First-principles data

Within r2SCAN, La2O3 (R-3c) (at 600 K) is found to have a 50% quantile of the κL-weighted phonon frequency distribution of 49 cm-1 and a 90% quantile of the κL-weighted phonon frequency distribution of 142 cm-1.
TiMnNiAl (F4̄3m) (calculated at 600 K) was studied in r2SCAN, where its 50% quantile of the κL-weighted phonon frequency distribution equals 157 cm-1 and its 90% quantile of the κL-weighted phonon frequency distribution equals 262 cm-1.
Within r2SCAN, double perovskite La₂MgZrO₆ (calculated at 300 K) is found to have a 50% quantile of the κL-weighted phonon frequency distribution of 50 cm-1 and a 90% quantile of the κL-weighted phonon frequency distribution of 167 cm-1.
CoO (cobalt monoxide) (R3̄m) (calculated at 300 K) was studied in r2SCAN+U, where its 50% quantile of the κL-weighted phonon frequency distribution equals 113 cm-1 and its 90% quantile of the κL-weighted phonon frequency distribution equals 265 cm-1.
Ba₃In₂P₄ (Pnnm) (calculated at 600 K) was studied in r2SCAN+rVV10, where its 50% quantile of the κL-weighted phonon frequency distribution equals 38 cm-1 and its 90% quantile of the κL-weighted phonon frequency distribution equals 90 cm-1.
columbite-type magnesium niobate (calculated at 300 K) was studied in r2SCAN, where its 50% quantile of the κL-weighted phonon frequency distribution equals 71 cm-1 and its 90% quantile of the κL-weighted phonon frequency distribution equals 214 cm-1.
Within r2SCAN, Ca₂Ga₂O₅ (Ima2) (calculated at 300 K) is found to have a 50% quantile of the κL-weighted phonon frequency distribution of 63 cm-1 and a 90% quantile of the κL-weighted phonon frequency distribution of 254 cm-1.
Within r2SCAN, CaScS2F (P4/nmm) (at 300 K) is found to have a 50% quantile of the κL-weighted phonon frequency distribution of 96 cm-1 and a 90% quantile of the κL-weighted phonon frequency distribution of 227 cm-1.
Sm₂O₂Se (P3̄m1) (calculated at 600 K) was studied in r2SCAN, where its 50% quantile of the κL-weighted phonon frequency distribution equals 79 cm-1 and its 90% quantile of the κL-weighted phonon frequency distribution equals 133 cm-1.
In2Se3 (Imm2) (at 600 K) was studied in r2SCAN+rVV10, where its 50% quantile of the κL-weighted phonon frequency distribution equals 36 cm-1 and its 90% quantile of the κL-weighted phonon frequency distribution equals 81 cm-1.
Within r2SCAN, scheelite calcium chromate (calculated at 300 K) is found to have a 50% quantile of the κL-weighted phonon frequency distribution of 93 cm-1 and a 90% quantile of the κL-weighted phonon frequency distribution of 235 cm-1.
Within r2SCAN, GaVO₄ (gallium vanadate) (Cmcm) (calculated at 600 K) is found to have a 50% quantile of the κL-weighted phonon frequency distribution of 79 cm-1 and a 90% quantile of the κL-weighted phonon frequency distribution of 271 cm-1.
hexagonal tantalum disilicide (calculated at 600 K) was studied in r2SCAN, where its 50% quantile of the κL-weighted phonon frequency distribution equals 73 cm-1 and its 90% quantile of the κL-weighted phonon frequency distribution equals 138 cm-1.
Ba₂Cu₂US₅ (C2/m) (calculated at 300 K) was studied in r2SCAN, where its 50% quantile of the κL-weighted phonon frequency distribution equals 40 cm-1 and its 90% quantile of the κL-weighted phonon frequency distribution equals 84 cm-1.
Within r2SCAN, CsZn₄(BO₃)₃ (P2/c) (calculated at 300 K) is found to have a 50% quantile of the κL-weighted phonon frequency distribution of 41 cm-1 and a 90% quantile of the κL-weighted phonon frequency distribution of 108 cm-1.
alpha-sodium monouranate (calculated at 300 K) was studied in r2SCAN, where its 50% quantile of the κL-weighted phonon frequency distribution equals 80 cm-1 and its 90% quantile of the κL-weighted phonon frequency distribution equals 401 cm-1.
CdBeS₂ (P4̄m2) (calculated at 300 K) was studied in r2SCAN, where its 50% quantile of the κL-weighted phonon frequency distribution equals 53 cm-1 and its 90% quantile of the κL-weighted phonon frequency distribution equals 188 cm-1.
Within r2SCAN, geikielite (MgTiO3) (R-3) (at 600 K) is found to have a 50% quantile of the κL-weighted phonon frequency distribution of 104 cm-1 and a 90% quantile of the κL-weighted phonon frequency distribution of 309 cm-1.
Within r2SCAN, Mn₄RhS₈ (C2/m) (calculated at 600 K) is found to have a 50% quantile of the κL-weighted phonon frequency distribution of 63 cm-1 and a 90% quantile of the κL-weighted phonon frequency distribution of 120 cm-1.
Na₆PbO₅ (I4mm) (calculated at 300 K) was studied in r2SCAN, where its 50% quantile of the κL-weighted phonon frequency distribution equals 56 cm-1 and its 90% quantile of the κL-weighted phonon frequency distribution equals 191 cm-1.
ZnSnSbAs (R3m) (at 300 K) was studied in r2SCAN+rVV10, where its 50% quantile of the κL-weighted phonon frequency distribution equals 38 cm-1 and its 90% quantile of the κL-weighted phonon frequency distribution equals 72 cm-1.
chalcopyrite copper aluminium diselenide (calculated at 300 K) was studied in r2SCAN, where its 50% quantile of the κL-weighted phonon frequency distribution equals 31 cm-1 and its 90% quantile of the κL-weighted phonon frequency distribution equals 72 cm-1.
Within r2SCAN+rVV10, niobium trisulfide-HP (P2₁/m) (calculated at 300 K) is found to have a 50% quantile of the κL-weighted phonon frequency distribution of 56 cm-1 and a 90% quantile of the κL-weighted phonon frequency distribution of 168 cm-1.
SrAl₂Sb₂O₇ (R32) (calculated at 600 K) was studied in r2SCAN, where its 50% quantile of the κL-weighted phonon frequency distribution equals 49 cm-1 and its 90% quantile of the κL-weighted phonon frequency distribution equals 162 cm-1.